First-principles data

Ti6In2N (space group P-3m1) by PBEsol+DMFT → electronic heat capacity coefficient γ 38.826 mJ/(mol K²)
La5Ir6In11 (space group Cmmm) by DFT-r2SCAN → energy above hull 0.0 meV/atom, cohesive energy 4.72 eV/atom, states at Fermi level 0.42 per eV per atom, unenhanced Sommerfeld coefficient 21.8 mJ/(mol K²), density 10.12 g/cm³, formation energy with spin-orbit coupling -0.673 eV/atom
Ce3Pu2O9 (space group I-4m2) by r2SCAN+U → energy above hull 76 meV/atom, states at Fermi level 0.46 per eV per atom, unenhanced Sommerfeld coefficient 15.1 mJ/(mol K²), density 8.53 g/cm³, states at Fermi level with spin-orbit coupling 0.51 per eV per atom
Hf2GaN (space group R-3m) by DFT-r2SCAN → energy above hull 98 meV/atom, cohesive energy 6.25 eV/atom, states at Fermi level 0.32 per eV per atom, unenhanced Sommerfeld coefficient 3.04 mJ/(mol K²), density 11.9 g/cm³, formation energy with spin-orbit coupling -1.163 eV/atom
FeSn2 (space group Fmmm) by PBEsol+DMFT → electronic heat capacity coefficient γ 47.58 mJ/(mol K²)
amorphous Al78Si22 oxide by r2SCAN+rVV10 (remark: a learned potential made the glass) → vibrational entropy at 300 K 1.58 k_B per atom, zero-point energy 94.6 meV/atom
Cu3Ag (space group Pmmm) by DFT-r2SCAN → energy above hull 90 meV/atom, cohesive energy 3.55 eV/atom, states at Fermi level 0.28 per eV per atom, unenhanced Sommerfeld coefficient 2.60 mJ/(mol K²), density 9.56 g/cm³
La2Rh4PdAs3 (space group P-4m2) by PBEsol+DMFT → electronic heat capacity coefficient γ 10.19 mJ/(mol K²)
TaVRh6 (space group P4/mmm) by DFT-r2SCAN → energy above hull 15 meV/atom, cohesive energy 6.18 eV/atom, states at Fermi level 0.47 per eV per atom, unenhanced Sommerfeld coefficient 8.88 mJ/(mol K²), density 12.64 g/cm³, formation energy with spin-orbit coupling -0.521 eV/atom
Mg2NiGa3 (space group R-3m) by PBEsol+DMFT → electronic heat capacity coefficient γ 5.196 mJ/(mol K²)
Ti5Ir6Cu (space group Immm) by DFT-r2SCAN → energy above hull 19 meV/atom, cohesive energy 6.68 eV/atom, states at Fermi level 0.57 per eV per atom, unenhanced Sommerfeld coefficient 16.0 mJ/(mol K²), density 13.82 g/cm³, formation energy with spin-orbit coupling -0.833 eV/atom
inverse spinel MgIn2O4 (space group Imma) by harmonic phonons in HSE06 (as a correction to r2SCAN's) → vibrational entropy at 298 K by HSE06 133.7 J/(mol K), harmonic heat capacity at 298 K by HSE06 135.8 J/(mol K), ratio of the lowest phonon gap's upper edge to its lower (1 if there is no gap) by HSE06 1.02, highest phonon at Γ without the LO shift by HSE06 677 cm⁻¹, most imaginary phonon (negative, or 0 if there is none) by HSE06 0 cm⁻¹, lowest optical phonon at Γ (negative if imaginary) by HSE06 113 cm⁻¹